Formula; Space group; Method; Remark; Result
barium nickelate; P6_3mc; PET-OMat-S (machine-learned potential); doubtful; unit-cell volume (Z = 2) 136.2 Å³
ordered Ta0.5Nb0.5N; P-6; r2SCAN+rVV10+SOC; -; "unit-cell volume (12 atoms) 136.3 Å³; volume per atom 11.36 Å³"
MgTiCu4; Cmmm; HSE06; -; "unit-cell volume 163.2 Å³; number of atoms in the cell 12"
SiCO4; I-4m2; r2SCAN+rVV10; -; "unit-cell volume (Z = 2) 142.9 Å³; volume per atom 11.91 Å³"
AlCuHf; P4/nmm; SevenNet-l3i5 (machine-learned potential); -; unit-cell volume (Z = 2) 99.62 Å³
lead telluride; P6_3/mmc; PET-MAD-S 1.6 (machine-learned potential); -; unit-cell volume (4 atoms) 141.8 Å³
Mo5NbTi; Fmm2; BEEF-vdW; -; unit-cell volume (Z = 4) 453.5 Å³
Al4NiCoRu2; I-4m2; PBEsol; -; "unit-cell volume (Z = 4) 397.0 Å³; volume per atom 12.41 Å³"